Task: estimate the PET-OMat-S (machine-learned potential) result for V$_3$Fe (space group Pm$\bar{3}$n).
Answer: minimum optical phonon frequency ω$_{min}$ at the Γ point (imaginary modes negative) 179.9 cm⁻¹

Q: What does MEAM (force field) give for NiCu$_2$ (space group P$\bar{3}$m1) (+2.25% uniaxial strain along [11-20], other dimensions held)?
A: The minimum optical phonon frequency ω$_{min}$ at the Γ point (imaginary modes negative) is 99.94 cm⁻¹.

Q: What does SevenNet-l3i5 (machine-learned potential) give for Cu$_4$Pt (space group C2/m)?
A: The minimum optical phonon frequency ω$_{min}$ at the Γ point (imaginary modes negative) is 115.5 cm⁻¹.

Q: What does Stillinger-Weber (force field) give for cinnabar-phase CdTe (+1% uniaxial strain along [1-100], other dimensions held)?
A: The minimum optical phonon frequency ω$_{min}$ at the Γ point (imaginary modes negative) is 18.67 cm⁻¹.

Q: What does PET-MAD-S 1.6 (machine-learned potential) give for In$_2$GeSTe$_2$ (space group P3m1)?
A: The minimum optical phonon frequency ω$_{min}$ at the Γ point (imaginary modes negative) is 44.25 cm⁻¹.

Task: estimate the PBEsol result for 18R-ZnS (space group R3m).
Answer: minimum optical phonon frequency ω$_{min}$ at the Γ point (imaginary modes negative) 42.23 cm⁻¹, one-third of the trace of the high-frequency dielectric tensor 6.074, long-wavelength refractive index n$_∞$ averaged over polarisation directions 2.465 and birefringence Δn (n$_e$ − n$_o$) 0.008
Measurements on ZnS (phase not stated) find an electronic permittivity of 5.1 (from n squared). Measurements on ZnS (sphalerite, F-43m) find a refractive index of 2.368 (visible). Measurements on ZnS (wurtzite, P63mc) find a size of the birefringence of 0.02.

Task: estimate the PBEsol result for GaAl$_2$As$_2$Sb (space group Imm2).
Answer: minimum optical phonon frequency ω$_{min}$ at the Γ point (imaginary modes negative) 66.06 cm⁻¹

Q: What does r²SCAN give for ThOsH6 (space group R-3m) (at 4 GPa)?
A: The minimum optical phonon frequency ω$_{min}$ at the Γ point (imaginary modes negative) is 74.07 cm⁻¹, the one-third of the trace of the high-frequency dielectric tensor is 8.342, the long-wavelength refractive index n$_∞$ averaged over polarisation directions is 2.888 and the birefringence Δn (n$_e$ − n$_o$) is 0.068.

Q: What does r2SCAN+D3(BJ) give for CdI2-type SiS$_2$ (at 4.5 GPa)?
A: The minimum optical phonon frequency ω$_{min}$ at the Γ point (imaginary modes negative) is 258.9 cm⁻¹, the directionally averaged lattice thermal conductivity κ$_L$ at 300 K is 34.70 W/(m K), the κ$_L$ perpendicular to c at 300 K is 46.98 W/(m K), the c-axis lattice thermal conductivity at 300 K is 10.14 W/(m K) and the mean phonon thermal conductivity κ$_{ph}$ at 300 K, excluding phonon-isotope scattering is 35.48 W/(m K).

Q: What does rev-vdW-DF2 give for NbS (space group P$\bar{6}$m2) (+2% biaxial strain in the (10-10) plane)?
A: The minimum optical phonon frequency ω$_{min}$ at the Γ point (imaginary modes negative) is 332.3 cm⁻¹.

Task: estimate the r²SCAN result for Ba$_2$SrAs$_2$ (space group P$\bar{3}$m1) (-0.75% biaxial strain in the (0001) plane).
Answer: minimum optical phonon frequency ω$_{min}$ at the Γ point (imaginary modes negative) 69.69 cm⁻¹

Q: What does PET-OMat-S (machine-learned potential) give for Hg3SSe2 (space group P3m1) (at 8 GPa)?
A: The minimum optical phonon frequency ω$_{min}$ at the Γ point (imaginary modes negative) is 10.78 cm⁻¹.

Task: estimate the PBEsol result for SnSiO4 (space group Cmmm) (at 5 GPa).
Answer: minimum optical phonon frequency ω$_{min}$ at the Γ point (imaginary modes negative) 120.8 cm⁻¹, directionally averaged lattice thermal conductivity κ$_L$ at 300 K 35.49 W/(m K) and mean phonon thermal conductivity κ$_{ph}$ at 300 K, excluding phonon-isotope scattering 37.02 W/(m K)

Task: estimate the PBEsol result for YPd$_2$Al (space group P6$_3$/mmc) (at 3 GPa).
Answer: minimum optical phonon frequency ω$_{min}$ at the Γ point (imaginary modes negative) 79.29 cm⁻¹

Task: estimate the PET-MAD-S 1.6 (machine-learned potential) result for NaTl4Br3I2 (space group C2/m).
Answer: minimum optical phonon frequency ω$_{min}$ at the Γ point (imaginary modes negative) 21.90 cm⁻¹

Q: What does PBEsol give for Cs$_2$SrMgI$_2$Br$_4$ (space group I4/mmm)?
A: The minimum optical phonon frequency ω$_{min}$ at the Γ point (imaginary modes negative) is -28.78 cm⁻¹, the one-third of the trace of the high-frequency dielectric tensor is 3.349, the long-wavelength refractive index n$_∞$ averaged over polarisation directions is 1.830 and the birefringence Δn (n$_e$ − n$_o$) is 0.034.

Task: estimate the HSE06 result for AuAg$_4$Sn (space group C2/m).
Answer: minimum optical phonon frequency ω$_{min}$ at the Γ point (imaginary modes negative) 54.42 cm⁻¹

Task: estimate the PBEsol result for beta-Al$_2$TiO$_5$ (-1% uniaxial strain along [001]).
Answer: minimum optical phonon frequency ω$_{min}$ at the Γ point (imaginary modes negative) 176.2 cm⁻¹, one-third of the trace of the high-frequency dielectric tensor 4.154 and long-wavelength refractive index n$_∞$ averaged over polarisation directions 2.038
In the lab, unstrained Al2TiO5 (Cmcm) shows a refractive index of 2.06 (at 589 nm, greatest principal value).

Task: estimate the PBEsol result for AgHg$_2$GaS$_4$ (space group I$\bar{4}$2m) (+1% biaxial strain in the (001) plane).
Answer: minimum optical phonon frequency ω$_{min}$ at the Γ point (imaginary modes negative) 28.53 cm⁻¹

Task: estimate the PBEsol result for ordered ZnS$_{0.375}$Se$_{0.625}$ (space group R3m).
Answer: minimum optical phonon frequency ω$_{min}$ at the Γ point (imaginary modes negative) 27.20 cm⁻¹, directionally averaged lattice thermal conductivity κ$_L$ at 300 K 13.26 W/(m K), κ$_L$ perpendicular to c at 300 K 14.01 W/(m K), c-axis lattice thermal conductivity at 300 K 11.76 W/(m K) and mean phonon thermal conductivity κ$_{ph}$ at 300 K, excluding phonon-isotope scattering 13.75 W/(m K)

Task: estimate the PBEsol result for ordered PbSe$_{0.5}$Te$_{0.5}$ (space group P4/nmm) (+2.4% biaxial strain in the (001) plane).
Answer: minimum optical phonon frequency ω$_{min}$ at the Γ point (imaginary modes negative) -50.85 cm⁻¹

Task: estimate the PBEsol result for HfAgGa$_2$ (space group P4/mmm).
Answer: minimum optical phonon frequency ω$_{min}$ at the Γ point (imaginary modes negative) 88.35 cm⁻¹

Task: estimate the HSE06 result for Li$_2$InAlSeS$_3$ (space group P1) (+0.8% biaxial strain in the (001) plane).
Answer: minimum optical phonon frequency ω$_{min}$ at the Γ point (imaginary modes negative) 91.62 cm⁻¹

Q: What does SevenNet-0 (machine-learned potential) give for HfPtPd$_2$ (space group P4/mmm)?
A: The minimum optical phonon frequency ω$_{min}$ at the Γ point (imaginary modes negative) is 73.71 cm⁻¹.

Task: estimate the PBEsol result for MgP (space group I4/mmm).
Answer: minimum optical phonon frequency ω$_{min}$ at the Γ point (imaginary modes negative) 91.50 cm⁻¹

Q: What does PBEsol give for ZrO2 (space group P42/nmc) (-1% biaxial strain in the (100) plane)?
A: The minimum optical phonon frequency ω$_{min}$ at the Γ point (imaginary modes negative) is 112.7 cm⁻¹, the directionally averaged lattice thermal conductivity κ$_L$ at 300 K is 6.474 W/(m K), the κ$_L$ perpendicular to c at 300 K is 7.238 W/(m K), the c-axis lattice thermal conductivity at 300 K is 4.944 W/(m K) and the mean phonon thermal conductivity κ$_{ph}$ at 300 K, excluding phonon-isotope scattering is 6.501 W/(m K).
As measured, unstrained ZrO2 (tetragonal, P42/nmc) has a thermal conductivity of 2.5 W/(m K) (ceramic, 293 K, Y2O3-stabilised (Y-TZP)) and a thermal conductivity of 3 W/(m K) (ceramic, yttria-stabilised (Y-TZP)).

Task: estimate the PET-MAD-S 1.6 (machine-learned potential) result for LaHS$_2$ (space group P2$_1$/m) (-2% uniaxial strain along [100]).
Answer: minimum optical phonon frequency ω$_{min}$ at the Γ point (imaginary modes negative) 50.39 cm⁻¹

Task: estimate the PBEsol result for CdY$_4$Se$_7$ (space group Cm) (on the lattice of MgY4Se7).
Answer: minimum optical phonon frequency ω$_{min}$ at the Γ point (imaginary modes negative) 45.39 cm⁻¹

Task: estimate the PET-OMAD-S (machine-learned potential) result for RuPt (space group P4/mmm) (+2.25% shear strain between [100] and [001]).
Answer: minimum optical phonon frequency ω$_{min}$ at the Γ point (imaginary modes negative) 157.4 cm⁻¹

Task: estimate the r²SCAN result for HfCrSi$_2$C$_4$ (space group P3m1).
Answer: minimum optical phonon frequency ω$_{min}$ at the Γ point (imaginary modes negative) 56.87 cm⁻¹

Task: estimate the PBEsol result for LaLuY2O6 (space group Pm).
Answer: minimum optical phonon frequency ω$_{min}$ at the Γ point (imaginary modes negative) 80.88 cm⁻¹, one-third of the trace of the high-frequency dielectric tensor 4.651 and long-wavelength refractive index n$_∞$ averaged over polarisation directions 2.157

Task: estimate the PBEsol result for Zr$_3$Ni (space group P4/mmm).
Answer: minimum optical phonon frequency ω$_{min}$ at the Γ point (imaginary modes negative) 106.8 cm⁻¹, e-ph resistivity at 300 K (I ∥ ab) 40.92 μΩ cm, phonon-limited resistivity along the c axis at 300 K 46.51 μΩ cm, dimensionless electron–phonon coupling λ$_{el}$-ph 0.762 and electronic mean free path at T = 300 K 3.319 nm